Ag1 Br5 Hg1 Rb1 (space group C2/c) / r²SCAN+rVV10 / states at the Fermi level per eV per atom of its element (Ag 4d): 0.43 / states at the Fermi level per eV per atom of its element (Hg 5d): 0.041 / states at the Fermi level per eV per atom of its element (Br 4p): 0.28
Cs1 Cu1 K1 Li1 Te2(001) (space group P-4m2) / r2SCAN / surface semilocal ionisation energy: 1.35 eV / surface semilocal electron affinity: -0.05 eV
Mn1 O8 P2 W1 (space group P21/m) / r²SCAN+U / energy above hull: 56 meV/atom / density: 4.85 g/cm³
Ba2CrN3 (space group P-1) / r2SCAN / energy above hull: 0.0 meV/atom / cohesive energy: 4.70 eV/atom / density: 5.68 g/cm³
N4 Y1 Zr4 (space group I4/m) / r2SCAN / mean Bader charge (Y): 1.48 e / mean Bader charge (Zr): 1.63 e / mean Bader charge (N): -1.99 e
S1 Sn1 (space group P-1), conduction electrons / HSE06 + spin-orbit coupling / highest power factor over relaxation time (with a coefficient of at least 100 microvolt per K, 300 K): 4.2 ×10¹⁰ W/(m K² s) / highest power factor over relaxation time (with a coefficient of at least 100 microvolt per K, 600 K): 14 ×10¹⁰ W/(m K² s) / highest power factor over relaxation time (with a coefficient of at least 100 microvolt per K, 900 K): 55 ×10¹⁰ W/(m K² s)
Al4SiO8 (space group C2/m), Cl on O's site, site 4i at 0.36 0 0.54, in the growth that favours it most / r²SCAN with HSE06 band edges / formation energy with Fermi level at valence band top (charge +1): -1.30 eV / formation energy with Fermi level at valence band top (charge -1): 9.79 eV
Be1 Cd4 Te5 (space group I-4) / r²SCAN+rVV10 / hole mass (in the ab plane): 0.59 m_e / hole mass (along c): 0.62 m_e
Li24 Nb7 O28 Ru1 (space group P1) / r2SCAN (remark: the magnetic order is undecided) / largest atomic moment: 0.21 μB / magnetisation: 0.02 T / lead of parallel spins over the best other order: 0.0 meV per magnetic atom
K5TaO4Cl2 (space group Amm2) / r2SCAN / calculated least direct gap: 4.54 eV / calculated band gap with spin-orbit coupling: 4.50 eV
Pb2 Se3 (space group R-3m) / LDA / volume: 25.8 Å³ per atom
Pd1 Rh2 Zn3 Zr3 (space group P-62m) / r2SCAN / plasma energy: 3.5 eV / root mean square Fermi speed: 0.34 ×10⁶ m/s / coupling weighted logarithmic mean phonon energy: 12 meV / coupling weighted root mean square phonon energy: 15 meV / lambda times mean square phonon energy: 160 meV² / phonon energy below which half of lambda lies: 14 meV
BaPt2Si2 (space group C2/c) / r2SCAN / elastic constant (C46): 4.0 GPa
Ga2SbS4 (space group I4/m), +1.6% biaxial strain in the (001) plane / MACE-MPA-0 (machine-learned potential) / lowest optical phonon at the zone centre (negative if imaginary): -52.41 cm⁻¹
Sr5Pb3F (space group Fmmm), In substituting for Pb (9-fold site), 1 in 12 / optB88-vdW / density of states within about 0.4 eV of the Fermi level: 0.595 states/eV per atom
Ba2 Nb1 O6 Ru1 (space group Fm-3m) / r2SCAN / mean spins with what they induce (Ru): 1 μB
Al2 Co2 Sn1 (space group P-3m1) / HSE06 / density of states within about 0.2 eV of the Fermi level: 0.428 states/eV per atom
Ni2 Ru3 (space group R-3m) / MACE-MPA-0 (machine-learned potential) / lowest optical phonon at the zone centre (negative if imaginary): 92.53 cm⁻¹
Ga1 Ge1 Ni4 (space group Pmc21) / r2SCAN / field gradient Vzz (Ga): 5.00 ×10²¹ V/m² / field gradient's asymmetry (Ga): 0.02 / quadrupole coupling size (Ga): 20.7 MHz / highest NQR line (Ga): 10.3 MHz / field gradient Vzz (Ge): 7.22 ×10²¹ V/m² / field gradient's asymmetry (Ge): 0.10
Fe1 K1 Se2 (space group C2/c), (001) plane strained biaxially by +1.5%, remaining dimensions unchanged / HSE06 / net magnetic moment: 0.00 μB per atom
Nb1 Ni4 Rh1(110) (space group F-43m), outermost layer a half layer of Ni, subsurface NbNi2Rh / r2SCAN / moment within spheres of topmost atoms (Ni): 0.66 μB / moment within spheres of topmost atoms (Rh): 0.28 μB
Ag2 Cd1 Se1 Si1 Te3 (space group P1) / G₀W₀@r²SCAN / least direct gap by G0W0 from r2SCAN: 1.64 eV / excess of the least direct gap over the band gap by G0W0 from r2SCAN: 0.00 eV
Fe1 Hf1 Mn1 Ti1 (space group F-43m) / r2SCAN / states at the Fermi level: 0.93 per eV per atom
Pd2 S3 (space group R-3m), pressure: 4.5 GPa / N12 / density of states within about 0.2 eV of the Fermi level: 0.302 states/eV per atom
Sr3CaF8 (space group I4/mmm) / r2SCAN / static dielectric constant: 7.0
AcI3 (space group Cmcm) / r²SCAN+rVV10 / shear modulus: 12 GPa / Young's modulus: 29 GPa
Na4 O4 Pb1 (space group P-1) / r2SCAN / bulk modulus: 50 GPa
P63/mmc Dy(10-11) on Fm-3m CaF2(111) / r²SCAN+rVV10 / shortest distance across: 2.30 Å / interface dipole: 1.27 eV
In6 O12 Te1 (space group R-3), Vac_In, growth conditions giving the lowest defect formation energy / r²SCAN with HSE06 band edges (remark: further charges may be stable) / formation energy with Fermi level at valence band top (charge -3): 11.67 eV
In6 Pd1 Y1 (space group P4/mmm) / r2SCAN / colour CIELAB (L*): 86 / colour CIELAB (a*): 0.00 / colour CIELAB (b*): -2 / colour CIELAB (C*): 2
Cl1 N1 Si1 (space group Pca21) / r²SCAN+rVV10 / mean electron effective mass: 0.78 electron masses
Cs3CePu2S6 (space group C2/m) / r²SCAN+rVV10 / energy above hull: 1 meV/atom / cohesive energy: 4.73 eV/atom / density: 5.51 g/cm³ / formation energy with spin-orbit coupling: -2.002 eV/atom